DFT results

## U2Co2Sn (P4/mbm)
DFT-r2SCAN results
permittivity at 633 nm (ε1): 1.6
permittivity at 633 nm (ε2): 28

## Y6Bi5Sb (C2/m)
r²SCAN+rVV10 results
permittivity at 633 nm (ε1): 9.5
permittivity at 633 nm (ε2): 13

## BaSn2Bi (Cmcm)
r²SCAN+rVV10 results
permittivity at 633 nm (ε1): -12
permittivity at 633 nm (ε2): 21

## MgIr2Al2 (P4/mbm)
DFT-r2SCAN results
permittivity at 633 nm (ε1): -3.3
permittivity at 633 nm (ε2): 16